NaBaGaS₃ (No. 62) by r2SCAN → mean Bader basin volume (Na) 9.9 Å³, mean Bader basin volume (Ba) 27.1 Å³, mean Bader basin volume (Ga) 12.6 Å³, mean Bader basin volume (S) 33.9 Å³
FeNO₂F₆ (No. 65), pressurized to 6 GPa by HSE06+D3(BJ) → magnetic moment 0.30 μB per atom
non-crystalline Sb₄₀Se₃₈S₂₂ by r2SCAN+rVV10 (remark: a learned potential made the glass) → electronic dielectric constant 9.78, static dielectric constant 29.8
GdBi2O4I (P4/mmm), at 600 K by r2SCAN → median speed (heat carriers along the best direction) 1.7 km/s, median lifetime (heat carriers along the best direction) 4.4 ps
Rb₂LiTiSb₂ (No. 72) by r2SCAN+rVV10 → electron effective mass 1.50 electron masses
Ti₆CuSe₂ (No. 189) by r2SCAN (remark: metallic, and in good metals electrons carry most of the heat) → bulk over shear modulus 1.90, longitudinal sound speed 6.31 km/s, transverse sound speed 3.51 km/s, mean sound speed 3.91 km/s, Debye temperature 465 K, minimum lattice thermal conductivity 1.2 W/(m K)
Rb₃AuTe₂ (No. 167) by r2SCAN+rVV10 → field gradient Vzz (Rb) 3.25 ×10²¹ V/m², field gradient's asymmetry (Rb) 0.23, quadrupole coupling size (Rb) 10.5 MHz, highest NQR line (Rb) 5.29 MHz, field gradient Vzz (Te) 33.0 ×10²¹ V/m², field gradient's asymmetry (Te) 0.00
Tl₃Mn₃VS₈ (No. 166) by HSE06 → calculated gap of one spin 1.01 eV
PrRh2Ge2 (I4/mmm), (103) surface by r2SCAN → work function 4.09 eV
NaAuIn2 (Cmcm) by r2SCAN → nearest neighbours (Au–In) 2.82 Å, nearest neighbours (Na–Au) 2.98 Å
Zr₆Mn₂Pt (No. 71) by r2SCAN → magnetisation 0.15 T, spin polarisation at Fermi level -11 %
CuSe₂ (No. 194) by r2SCAN → mean Bader charge (Cu) 0.53 e, mean Bader charge (Se) -0.26 e
C₁₈H₁₂Cl₂N₂O (No. 2) by r2SCAN+rVV10 shifted to the HSE06 gap → onset of direct absorption at 1 per μm 3.15 eV, calculated onset above band gap 0.06 eV, onset of direct absorption at 10 per μm 3.17 eV, direct absorption at 589 nm 0.00 per μm, efficiency of an ideal solar cell 0.5 μm thick by direct absorption 3.1 %
BaSrPdIn (R3m) by r2SCAN+rVV10 (remark: elastically unstable) → density 4.78 g/cm³
AgB₂AsO₆ (No. 15) by r2SCAN+rVV10 → bulk modulus 45 GPa
Rh2CuInB (P4/mmm) by PBEsol → volume 13.3 Å³ per atom
LaFe2Al3 (P6/mmm) by r2SCAN → colour CIELAB (L*) 78, colour CIELAB (a*) -2, colour CIELAB (b*) 4, colour CIELAB (C*) 5
SrSiN2 (I-42d) by r2SCAN → electron density of states mass 4.8 m_e, effective density of conduction states at 300 K 2.6e+20 per cm³, distance to the next conduction band 0.20 eV, hole mass 1.4 m_e, hole density of states mass 3.0 m_e, effective density of valence states at 300 K 1.3e+20 per cm³
Ca₅Ir₁₉Si₁₂ (No. 189) by r2SCAN → states at the Fermi level per eV per atom of its element (Ca 3d) 0.21, states at the Fermi level per eV per atom of its element (Ir 5d) 0.33, states at the Fermi level per eV per atom of its element (Si 3p) 0.18
Ca2Pt3ZnSi4 (P-4m2) by r2SCAN → unscreened plasma energy of free electrons 5.28 eV, least unscreened plasma energy over polarisations 3.99 eV, lowest plasmon 17.03 eV, plasmonic quality −ε1/ε2 at 633 nm 0.72, sunlight absorbed by an opaque piece 36 %, daylight through a 10 nm film 40 %
Ac₂GaSi (No. 11) by r2SCAN → resistivity times mean free path along worst axis 69.3 ×10⁻¹⁶ Ω m², spin polarisation of current 2 %
SrHfₓGe₁₋ₓO₃ (x = 0.5)–BaTiO₃ heterointerface, (001) orientation, at the in-plane lattice constant of SrTiO₃ by a dielectric-dependent hybrid+SOC (remark: this method failed a lab check: barrier for electrons) → electron barrier from the first layer into the second -3.280 eV
Ag₃Zn₂In (No. 59) by r2SCAN → permittivity at 633 nm (ε1) -20, permittivity at 633 nm (ε2) 26
Co₃IrPt₄ (No. 51) by r2SCAN → magnetic moment 1.01 μB per atom
rock-salt TlBr (Fm-3m) by r2SCAN+rVV10 → distance to the next valence band 1.64 eV
ReCl₆ (No. 148) by r2SCAN → mean spins with what they induce (Re) 0.99 μB
ordered Sc₀.₅In₀.₅N (No. 59), -2% axial strain in the [001] direction by r2SCAN → volume 12.0 Å³ per atom
Ti₄ZnC₃ (No. 194) by r2SCAN → mean interband ε2 from 800 to 2500 nm 37
PuGeF₆ (No. 166) by r2SCAN+U → energy above hull 256 meV/atom, density 4.27 g/cm³
Cs₂NaGdCl₆ double perovskite by r2SCAN+rVV10 → electron density of states mass 27 m_e, effective density of conduction states at 300 K 3.5e+21 per cm³, distance to the next conduction band of its spin 0.06 eV, distance to the conduction bottom of the other spin 0.98 eV, hole mass 2.5 m_e, hole density of states mass 8.8 m_e
ScAs contact to Ge (111) by r2SCAN → interface energy 0.37 J/m²
4H-SiC, P–Ga defect pair (P_Si–Ga_Si) by HSE06 → binding energy (positive if they attract) (Ga_Si(-1) + P_Si(+1) → Ga_Si–P_Si(0)) 0.51 eV